Computed values

Li2VBr4 (Cmmm) was studied in r2SCAN+U, where its vibrational entropy at 50 K equals 33.6 J/(mol K), its vibrational entropy at 100 K equals 98.0 J/(mol K), its vibrational entropy at 200 K equals 196.0 J/(mol K), its vibrational entropy at 298 K equals 260.4 J/(mol K), its vibrational entropy at 600 K equals 379.4 J/(mol K) and its vibrational entropy at 1000 K equals 468.3 J/(mol K).
olivine Li2ZnCl4 was studied in r²SCAN, where its vibrational entropy at 50 K equals 25.9 J/(mol K), its vibrational entropy at 100 K equals 79.1 J/(mol K), its vibrational entropy at 200 K equals 168.7 J/(mol K), its vibrational entropy at 298 K equals 231.0 J/(mol K), its vibrational entropy at 600 K equals 348.6 J/(mol K) and its vibrational entropy at 1000 K equals 436.8 J/(mol K).
Cd(C2H6OS)2(SCN)2 (P-1) was studied in r2SCAN+rVV10, where its vibrational entropy at 50 K equals 68 J/(mol K), its vibrational entropy at 100 K equals 167 J/(mol K), its vibrational entropy at 200 K equals 324 J/(mol K), its vibrational entropy at 298 K equals 446 J/(mol K), its vibrational entropy at 600 K equals 721 J/(mol K) and its vibrational entropy at 1000 K equals 977 J/(mol K).
Within r²SCAN, SbOF3 (P2_12_12_1) is found to have a vibrational entropy at 50 K of 10.0 J/(mol K), a vibrational entropy at 100 K of 33.0 J/(mol K), a vibrational entropy at 200 K of 78.0 J/(mol K), a vibrational entropy at 298 K of 114.0 J/(mol K), a vibrational entropy at 600 K of 189.5 J/(mol K) and a vibrational entropy at 1000 K of 250.5 J/(mol K).
Within r2SCAN+rVV10, Cs2Hg3Ge2S8 (P-1) is found to have a vibrational entropy at 50 K of 134 J/(mol K), a vibrational entropy at 100 K of 268 J/(mol K), a vibrational entropy at 200 K of 462 J/(mol K), a vibrational entropy at 298 K of 596 J/(mol K), a vibrational entropy at 600 K of 844 J/(mol K) and a vibrational entropy at 1000 K of 1034 J/(mol K).
Within r²SCAN, CaFe2P2 (I4/mmm) is found to have a vibrational entropy at 50 K of 8.0 J/(mol K), a vibrational entropy at 100 K of 35.0 J/(mol K), a vibrational entropy at 200 K of 90.0 J/(mol K), a vibrational entropy at 298 K of 132.0 J/(mol K), a vibrational entropy at 600 K of 213.5 J/(mol K) and a vibrational entropy at 1000 K of 276.0 J/(mol K).
Within r2SCAN+U, Sr2MnSbO6 (I4/m) is found to have a vibrational entropy at 50 K of 13 J/(mol K), a vibrational entropy at 100 K of 55 J/(mol K), a vibrational entropy at 200 K of 144 J/(mol K), a vibrational entropy at 298 K of 217 J/(mol K), a vibrational entropy at 600 K of 371 J/(mol K) and a vibrational entropy at 1000 K of 493 J/(mol K).
Within r2SCAN+rVV10, SrIrCl6 (C2/c) is found to have a vibrational entropy at 50 K of 41.6 J/(mol K), a vibrational entropy at 100 K of 104.8 J/(mol K), a vibrational entropy at 200 K of 208.0 J/(mol K), a vibrational entropy at 298 K of 279.2 J/(mol K), a vibrational entropy at 600 K of 412.8 J/(mol K) and a vibrational entropy at 1000 K of 513.6 J/(mol K).